DFT results

Q: What does DFT-r2SCAN give for hexagonal WRhP₂ [P6₃/mmc]?
A: The lightness in the CIE L*a*b* color space is 75, the color coordinate a* is 1, the b* value is -3 and the CIELAB chroma is 3.

Q: What does DFT-r2SCAN give for trigonal ScMg₂Rh₃ [P-3m1]?
A: The lightness in the CIE L*a*b* color space is 78, the color coordinate a* is 0.00, the b* value is 4 and the CIELAB chroma is 4.

Q: What does DFT-r2SCAN give for monoclinic Y₄Pt₅Cu [C2/m]?
A: The lightness in the CIE L*a*b* color space is 74, the color coordinate a* is 1, the b* value is -3 and the CIELAB chroma is 3.

Q: What does DFT-r2SCAN give for Y2Pd2Zn15 [R-3m]?
A: The lightness in the CIE L*a*b* color space is 80, the color coordinate a* is 5, the b* value is 1 and the CIELAB chroma is 5.